Calculated properties

formula	space group	theory	result
InAu	P21/m, monoclinic	MACE-MPA-0 (machine-learned potential)	unit cell volume 87.42 Å³; number of atoms in the cell 4
TiWN	Cm	PET-OMAD-S (machine-learned potential)	unit cell volume 213.5 Å³; number of atoms in the cell 18; volume per atom 11.86 Å³
Heusler SnRh2Mn	-	DFT (r2SCAN)	unit cell volume (Z = 4) 244.5 Å³; volume per atom 15.28 Å³
Mn2LiBr6	P1, triclinic	r2SCAN+rVV10	unit cell volume 229.1 Å³; number of formula units Z 1
rocksalt ZnO	Fm-3m, cubic	rev-vdW-DF2	unit cell volume 79.91 Å³; number of formula units Z 4
Zr2PbBaO6	Pmm2, orthorhombic	SevenNet-0 (machine-learned potential)	unit cell volume 153.7 Å³; number of atoms in the cell 10; volume per atom 15.37 Å³
Ga5Pd5Y2	Pmmm, orthorhombic	DFT (r2SCAN)	unit cell volume 208.4 Å³; number of atoms in the cell 12
CuPd2Nb	P4/mmm, tetragonal	hybrid DFT (HSE06)	unit cell volume 59.97 Å³; number of atoms in the cell 4